Formula; Symmetry; Theory; Electronic band gap at the r2SCAN level without SOC [eV]; measured
Rb2MgThSe4; P2/m; r2SCAN; 2.28; -
magnesium telluride MgTe; Pmmn; r2SCAN; 3.07; MgTe (phase not stated): band gap 3.49 eV
C9H7IN2O; P-1; r2SCAN; 2.99; -
gold neptunium oxide AuNpO5; C2/m; r2SCAN; 0.71; -